Task: estimate the r2SCAN+U result for CuTa2O6 (P-1).
Answer: E above hull 60 meV atom⁻¹, density 7.75 g/cm³ and formation energy with SOC -2.610 eV atom⁻¹

Task: estimate the DFT (r2SCAN) result for CaLa2Au3 (Cmmm).
Answer: 400–700 nm absorption cross section per volume of a sphere in water in the small-particle limit 37 μm²/μm³ and 700–1350 nm absorption cross section per volume of a sphere in water in the small-particle limit 6.6 μm²/μm³

Q: What does DFT (r2SCAN) give for FePS (Pmn21)?
A: The formation energy from the elements is -0.5 eV atom⁻¹.

Q: What does SevenNet-0+D3(BJ) (machine-learned potential) give for AlIn2Se3 (P1) (+3.6% uniaxial strain along [010])?
A: The strain energy per atom is 6.210 meV atom⁻¹ and the tension-positive uniaxial stress is 1.947 GPa.

Q: What does DFT (r2SCAN) give for La5Ag4Zn (P4/mmm)?
A: The (ρλ)_max (worst transport axis) is 22.8 ×10⁻¹⁶ Ω m².

Task: estimate the r2SCAN+rVV10 result for PmTbIn2Te4 (P2/m).
Answer: mean atoms-in-molecules (AIM) basin volume for Pm 20.8 Å3, mean atoms-in-molecules (AIM) basin volume for Tb 18.7 Å3, mean atoms-in-molecules (AIM) basin volume for In 29.4 Å3 and mean atoms-in-molecules (AIM) basin volume for Te 43.1 Å3

Q: What does HSEsol give for MgCd3Te4 (P-43m)?
A: The calculated Eg^dir is 1.92 eV, the calculated E_gap with SO coupling is 1.62 eV, the density is 5.36 g/cm³ and the decomposition energy ΔEd (compound minus competing phases) is 2 meV atom⁻¹.

Q: What does DFT (r2SCAN) give for SrSi2B2O8 (Pnma) (at 600 K)?
A: The a-axis lattice thermal conductivity of a single 100 nm grain is 2.4 W/mK, the lattice thermal conductivity along the b axis within a single 100 nm grain is 3.2 W/mK and the c-axis κph within one 100 nm crystallite is 2.7 W/mK.

Q: What does DFT (r2SCAN) give for Hf3Mn2Pd (P4/mmm)?
A: The DOS at the Fermi level (SOC included) is 0.33 per eV per atom.

Q: What does DFT (r2SCAN) give for BaCu2Ge2 (I4/mmm)?
A: The NN Cu–Ge separation is 2.50 angstrom and the NN Ba–Ge separation is 3.40 angstrom.

Q: What does MACE-MPA-0 (machine-learned potential) give for Cr8MgGa (P-1)?
A: The compression modulus is 148 GPa.

Task: estimate the DFT (r2SCAN) result for YNi4Cu (P-6m2).
Answer: μ_Y -0.05 Bohr magnetons